rVV10 run on CS2 (Pnma, #62) finished: volume of the conventional unit cell (12 atoms) = 297.4 Å³
PBEsol+U run on Cu2GaAlO4 (P-3m1, #164) finished: volume of the conventional unit cell = 84.50 Å³, number of formula units Z = 1
PBEsol run on Ag2CdGeSe2Te2 (Fmm2, #42) finished: volume of the conventional unit cell (Z = 4) = 909.7 Å³
vdW-DF3-opt1 run on K3H2F (P-3m1, #164) finished: volume of the conventional unit cell = 119.6 Å³, number of formula units Z = 1
PBE run on cubic perovskite BaNbO3 (Pm-3m) finished: volume of the conventional unit cell = 70.49 Å³, number of formula units Z = 1
r2SCAN run on ScPd6Sn2 (P-62m, #189) finished: volume of the conventional unit cell (Z = 1) = 151.1 Å³, volume per atom = 16.79 Å³
PBEsol run on V6AsP (Pm-3, #200) finished: volume of the conventional unit cell = 98.82 Å³, number of formula units Z = 1
r2SCAN run on Ba2LiAgP2 (C2/m, #12) finished: volume of the conventional unit cell = 621.5 Å³, number of formula units Z = 4
PET-OMAD-S (machine-learned potential) run on rocksalt NbC finished: volume of the conventional unit cell (8 atoms) = 88.25 Å³, volume per atom = 11.03 Å³
HSE06 run on Ti4Bi2Sb5As (Amm2, #38) finished: volume of the conventional unit cell (24 atoms) = 509.6 Å³
r2SCAN run on Ba2Sr(CO3)3 (P63mc, #186) finished: volume of the conventional unit cell (30 atoms) = 430.8 Å³, volume per atom = 14.36 Å³
MACE-MPA-0 (machine-learned potential) run on CdAlNO (Pmc21, #26) finished: volume of the conventional unit cell = 104.6 Å³, number of formula units Z = 2
r2SCAN+rVV10 run on RbGd2CuSe4 (Cmcm, #63) finished: volume of the conventional unit cell (32 atoms) = 847.7 Å³, volume per atom = 26.49 Å³
r2SCAN+rVV10 run on Mg2Sn3Se8 (P2/c, #13) finished: volume of the conventional unit cell = 654.7 Å³, number of atoms in the cell = 26, volume per atom = 25.18 Å³
AM05 run on ZrTaAg (P4/nmm, #129) finished: volume of the conventional unit cell = 111.6 Å³, number of formula units Z = 2
r2SCAN run on Ni6H (R-3) finished: volume of the conventional unit cell (hexagonal axes) = 195.9 Å³, number of formula units Z = 3, volume per atom = 9.330 Å³
HSE06 run on Li2LuYF8 (I-4, #82) finished: volume of the conventional unit cell (24 atoms) = 283.2 Å³
r2SCAN+D3(BJ) run on Na2AgAsS4 (I-4) finished: volume of the conventional unit cell = 359.3 Å³, number of atoms in the cell = 16, volume per atom = 22.45 Å³
PBE run on ordered Mg0.5Zn0.5Se (R-3m, #166) finished: volume of the conventional unit cell (hexagonal axes, 12 atoms) = 241.9 Å³
r2SCAN run on K5Nb3O10 (R3m) finished: volume of the conventional unit cell (hexagonal axes, 54 atoms) = 888.8 Å³
WC run on Pt5S (C2/m, #12) finished: volume of the conventional unit cell (Z = 2) = 185.4 Å³
r2SCAN run on wurtzite-derived orthorhombic ZnSnN2 (Pna21, #33) finished: volume of the conventional unit cell (Z = 4) = 216.2 Å³
r2SCAN run on HfZr2Ru3 (P-3m1, #164) finished: volume of the conventional unit cell (Z = 2) = 205.8 Å³
PET-MAD-S 1.6 (machine-learned potential) run on TiGe (P-3m1, #164) finished: volume of the conventional unit cell = 165.3 Å³, number of formula units Z = 4
PET-OMAD-S (machine-learned potential) run on LiGeNbO5 (Pnma, #62) finished: volume of the conventional unit cell (32 atoms) = 392.3 Å³, volume per atom = 12.26 Å³
rMS-RPBEl run on ZrRh2Zn (Fm-3m) finished: volume of the conventional unit cell (Z = 4) = 246.0 Å³
PBEsol run on AlBN2 (Pmc21) finished: volume of the conventional unit cell = 64.36 Å³, number of atoms in the cell = 8
r2SCAN run on AgZnAsO4 (I-4, #82) finished: volume of the conventional unit cell (14 atoms) = 213.2 Å³
r2SCAN run on Mn4CoGe4 (Pmm2) finished: volume of the conventional unit cell (9 atoms) = 138.6 Å³
r2SCAN run on Mn4Ir3Al (I-4m2, #119) finished: volume of the conventional unit cell (Z = 2) = 221.1 Å³, volume per atom = 13.82 Å³
r2SCAN run on Li5Ba (P6/mmm) finished: volume of the conventional unit cell (6 atoms) = 179.3 Å³
r2SCAN run on YMgGe (P-62m, #189) finished: volume of the conventional unit cell (9 atoms) = 198.3 Å³